{"compound": "Cm2O2(CN2)", "space_group": "P-3m1", "method": "r2SCAN", "maximum local magnetic moment [Bohr magnetons]": 6.36, "volume magnetization μ0M [T]": 0.00, "E(lowest non-FM order) − E(FM) [meV per magnetic atom]": -24}
{"compound": "silver perrhenate", "space_group": "Cmcm", "method": "r2SCAN", "mass per unit volume [g/cm^3]": 5.87, "cohesive energy of the solid [eV atom⁻¹]": 5.02, "observed": "AgReO4 (I41/a): density 6.933 g/cm³"}
{"compound": "SnCdO2", "space_group": "P21/m", "method": "HSE06@PBE", "computed band gap Eg [eV]": 1.2}
{"compound": "Na4InBr5", "space_group": "I4/mmm", "method": "HSE06", "computed band gap Eg [eV]": 1.7}
{"compound": "ordered K0.4Na0.6AuH3", "space_group": "I4/mmm", "method": "r2SCAN", "computed band gap Eg [eV]": 0.9}
{"compound": "vanadium(II) bromide", "space_group": "P-3m1", "method": "r2SCAN+U+rVV10", "mass per unit volume [g/cm^3]": 4.56, "formation energy with respect to competing phases [meV atom⁻¹]": -220, "observed": "density 4.58 g/cm³ (hexagonal)"}
{"compound": "Ru2ZrSn", "space_group": "Fm-3m", "method": "r2SCAN", "mass per unit volume [g/cm^3]": 10.27, "formation energy with respect to competing phases [meV atom⁻¹]": -192, "cohesive energy of the solid [eV atom⁻¹]": 6.02}
{"compound": "Al5WNbTi", "space_group": "P4/mmm", "method": "r2SCAN", "formation energy from the elements [eV atom⁻¹]": -0.3}